First-principles data

Ca<sub>2</sub>N<sub>2</sub>F (C2/c)
functional: r²SCAN
remark: metallic, and in good metals electrons carry most of the heat
Pugh ratio (K/G): 1.91
longitudinal wave speed c<sub>L</sub>: 6.55 km s⁻¹
shear-wave speed c<sub>s</sub>: 3.64 km s⁻¹
mean acoustic wave velocity: 4.05 km s⁻¹
Debye temperature (Θ<sub>D</sub>): 492 K
minimal lattice thermal conductivity (k<sub>min</sub>): 1.3 W m-1 K-1

Li2Fe3SbO8 (P63mc), (10-10) surface
functional: the study of adsorption in HSE06 (starting from r2SCAN's structures)
adsorption energy E<sub>ads</sub> of OH calculated with the HSE06 hybrid functional: 1.52 eV

Sr<sub>2</sub>Pd<sub>2</sub>Bi (C2/c)
functional: r2SCAN+rVV10
principal EFG component V<sub>zz</sub> at the Sr site: 4.53 ×10²¹ V/m²
strontium electric field gradient (EFG) asymmetry parameter: 0.58
absolute value of the nuclear quadrupole coupling constant of strontium: 33.4 MHz
highest ν<sub>NQR</sub>(Sr): 5.41 MHz
principal EFG component V<sub>zz</sub> at the Pd site: 14.3 ×10²¹ V/m²
palladium electric field gradient (EFG) asymmetry parameter: 0.44

Ca<sub>4</sub>Nb<sub>2</sub>O<sub>9</sub> (P-3c1)
functional: r²SCAN
density ρ: 4.04 g/cc
energy relative to competing phases: 11 meV atom⁻¹
crystal binding energy relative to isolated atoms: 6.34 eV/atom